{"formula": "In1 Sc2 Y1", "sg": "#123", "xc": "DFT-r2SCAN", "Re(ε) at 633 nm": -7.2, "imaginary permittivity ε″ at 633 nm": 15}
{"formula": "HfGeSe", "sg": "P4/nmm", "xc": "DFT-r2SCAN", "Re(ε) at 633 nm": 10, "imaginary permittivity ε″ at 633 nm": 10}
{"formula": "SrYRh4", "sg": "F-43m", "xc": "DFT-r2SCAN", "Re(ε) at 633 nm": -17, "imaginary permittivity ε″ at 633 nm": 19}
{"formula": "Ag3Au8In", "sg": "P2/m", "xc": "DFT-r2SCAN", "Re(ε) at 633 nm": -14, "imaginary permittivity ε″ at 633 nm": 4.7}
{"formula": "Au2 Pd9 Zn1", "sg": "#123", "xc": "DFT-r2SCAN", "Re(ε) at 633 nm": -12, "imaginary permittivity ε″ at 633 nm": 17}
{"formula": "Fe13Si3", "sg": "Pm-3m", "xc": "DFT-r2SCAN", "imaginary permittivity ε″ at 633 nm": 25}
{"formula": "Nb4 Ta2 W1", "sg": "#2", "xc": "DFT-r2SCAN", "Re(ε) at 633 nm": -1.7, "imaginary permittivity ε″ at 633 nm": 18}
{"formula": "Ca1 Pt2 Zn3", "sg": "#191", "xc": "DFT-r2SCAN", "Re(ε) at 633 nm": -13, "imaginary permittivity ε″ at 633 nm": 7.3}
{"formula": "Bi1 C1 Sc2", "sg": "#194", "xc": "DFT-r2SCAN", "Re(ε) at 633 nm": 3.7, "imaginary permittivity ε″ at 633 nm": 14}
{"formula": "La4 S8 Y3", "sg": "#12", "xc": "r2SCAN+rVV10", "Re(ε) at 633 nm": -0.61, "imaginary permittivity ε″ at 633 nm": 1.4}
{"formula": "Nb1 W4 Zr1", "sg": "#216", "xc": "DFT-r2SCAN", "Re(ε) at 633 nm": 13, "imaginary permittivity ε″ at 633 nm": 33}
{"formula": "Bi1 Se2 Si1 Y4", "sg": "#10", "xc": "r2SCAN+rVV10", "Re(ε) at 633 nm": 7.1, "imaginary permittivity ε″ at 633 nm": 10}